First-principles data

## NaLi3TiS4 in No. 215
r2SCAN results
me*: 2.70 m₀